Task: estimate the PBEsol+SOC result for Fe<sub>3</sub>Co<sub>4</sub>Ge [P4/mmm] (at 4 GPa).
Answer: N(E) within ~0.2 eV of E<sub>F</sub> 0.787 states/eV per atom, largest single-site spin moment (m<sub>max</sub>) 2.787 μ_B and maximum absolute local orbital moment 0.072 μ_B

Task: estimate the HSE result for the (Ti<sub>Mo</sub>–O<sub>S</sub>) defect complex in molybdenite (MoS<sub>2</sub>) [P6<sub>3</sub>/mmc].
Answer: acceptor level (−1/0) above E<sub>v</sub> 0.22 eV, acceptor level (−1/0) below E<sub>c</sub> 1.21 eV, double acceptor level (−2/−1) above E<sub>v</sub> 0.69 eV and double acceptor level (−2/−1) below E<sub>c</sub> 0.74 eV

Task: estimate the r²SCAN result for Sr<sub>2</sub>CuRuO<sub>6</sub> [C2/m].
Answer: E<sub>hull</sub> 31 meV per atom, crystal binding energy relative to isolated atoms 4.98 eV per atom and calculated density 6.08 g/cm3

Q: What does r²SCAN+rVV10 give for BaNiSb [P2<sub>1</sub>3]?
A: The 5p orbital population per Sb atom (occupied states) is 4.3 and the antimony 5p band centre (filled states only, Fermi level at zero) is -2.98 eV.